| compound | space group | method | shortest Hf–Ru distance [angstrom] | shortest Hf–Zn distance [angstrom] | shortest Hf–Hf distance [angstrom] |
|---|---|---|---|---|---|
| Hf-Ru-Zn compound Hf₆RuZn | I4/mmm, no. 139 | r²SCAN | 2.83 | 2.83 | 3.11 |